DFT results

Q: What does r2SCAN+U give for cubic FeNa6Cl8 [Fm-3m, cubic]?
A: The largest sphere-integrated spin magnetisation is 3.64 μ_B.

Task: estimate the r2SCAN meta-GGA result for monoclinic AlPd4Mn [C2/m, monoclinic].
Answer: largest sphere-integrated spin magnetisation 4.06 μ_B

Task: estimate the r2SCAN meta-GGA result for Sc2Co3 [Immm].
Answer: largest sphere-integrated spin magnetisation 1.76 μ_B

Q: What does r2SCAN meta-GGA give for orthorhombic Fe2Hf3Si3 [Cmcm, orthorhombic]?
A: The largest sphere-integrated spin magnetisation is 1.86 μ_B and the E(best non-AM order) − E(best AM order) is -33 meV per magnetic atom.

Q: What does r2SCAN+U+rVV10 give for monoclinic C4H16Mn2N2O14P2 [P21/c, monoclinic]?
A: The largest sphere-integrated spin magnetisation is 4.22 μ_B and the E(best non-AM order) − E(best AM order) is -2.0 meV per magnetic atom.

Q: What does r2SCAN+U give for monoclinic WLuO4 [P2/c, monoclinic]?
A: The largest sphere-integrated spin magnetisation is 0.40 μ_B.

Task: estimate the r2SCAN meta-GGA result for monoclinic Pd8FeCr2 [C2/m, monoclinic].
Answer: largest sphere-integrated spin magnetisation 3.56 μ_B

Q: What does r2SCAN meta-GGA give for rhombohedral Sn2Rh4NiLa [R-3m, rhombohedral]?
A: The largest sphere-integrated spin magnetisation is 0.88 μ_B.

Q: What does r2SCAN meta-GGA give for tetragonal Ir5Fe [P4/mmm, tetragonal]?
A: The largest sphere-integrated spin magnetisation is 3.02 μ_B.

Q: What does r2SCAN meta-GGA give for ZrMn4P2 [P42/mnm]?
A: The largest sphere-integrated spin magnetisation is 2.45 μ_B, the average spin splitting in the highest 1 eV of occupied states is 0.077 eV, the average spin splitting in the lowest 1 eV of unoccupied states is 0.065 eV, the largest transport spin polarization is 11 % and the E(best non-AM order) − E(best AM order) is 9.0 meV per magnetic atom.

Q: What does r2SCAN meta-GGA give for monoclinic Ni2MgSc8 [C2/m, monoclinic]?
A: The largest sphere-integrated spin magnetisation is 0.43 μ_B.

Q: What does r2SCAN+U give for CeGd2TaO7 [Cmcm]?
A: The largest sphere-integrated spin magnetisation is 6.83 μ_B, the average spin splitting in the highest 1 eV of occupied states is 0.000 eV, the average spin splitting in the lowest 1 eV of unoccupied states is 0.005 eV and the E(best non-AM order) − E(best AM order) is 0.1 meV per magnetic atom.

Task: estimate the r2SCAN+rVV10 result for trigonal Gd2TeS2 [P-3m1, trigonal].
Answer: largest sphere-integrated spin magnetisation 6.97 μ_B

Task: estimate the r2SCAN meta-GGA result for tetragonal Mn4YLaGe4 [P4/mmm, tetragonal].
Answer: largest sphere-integrated spin magnetisation 3.61 μ_B and E(best non-AM order) − E(best AM order) -28 meV per magnetic atom

Q: What does r2SCAN meta-GGA give for tetragonal Cd3Sr5 [I4/mcm, tetragonal]?
A: The largest sphere-integrated spin magnetisation is 0.24 μ_B.

Task: estimate the r2SCAN+U result for orthorhombic VLa2BaO5 [Immm, orthorhombic].
Answer: largest sphere-integrated spin magnetisation 1.94 μ_B

Task: estimate the r2SCAN meta-GGA result for tetragonal GaRuFe2C [P4/mmm, tetragonal].
Answer: largest sphere-integrated spin magnetisation 2.28 μ_B and E(best non-AM order) − E(best AM order) -252 meV per magnetic atom

Q: What does r2SCAN meta-GGA give for tetragonal Rh9FeMn2 [P4/mmm, tetragonal]?
A: The largest sphere-integrated spin magnetisation is 3.73 μ_B.

Q: What does r2SCAN meta-GGA give for Zr3Mn4Ge4 [Immm]?
A: The largest sphere-integrated spin magnetisation is 3.29 μ_B and the E(best non-AM order) − E(best AM order) is -62 meV per magnetic atom.

Q: What does r2SCAN meta-GGA give for monoclinic Pt8V2Ta [C2/m, monoclinic]?
A: The largest sphere-integrated spin magnetisation is 1.20 μ_B.

Q: What does r2SCAN meta-GGA give for MgFeRh4Zn2 [P4/mmm]?
A: The largest sphere-integrated spin magnetisation is 3.39 μ_B.

Q: What does r2SCAN meta-GGA give for La2MgVN [P4/mmm]?
A: The largest sphere-integrated spin magnetisation is 1.44 μ_B.

Task: estimate the r2SCAN+U result for monoclinic Na3Fe2P3O12 [C2/c, monoclinic].
Answer: largest sphere-integrated spin magnetisation 4.00 μ_B, average spin splitting in the highest 1 eV of occupied states 0.020 eV, average spin splitting in the lowest 1 eV of unoccupied states 0.004 eV and E(best non-AM order) − E(best AM order) 1.1 meV per magnetic atom

Q: What does r2SCAN+U give for monoclinic NiPt2O6As [C2/c, monoclinic]?
A: The largest sphere-integrated spin magnetisation is 1.64 μ_B.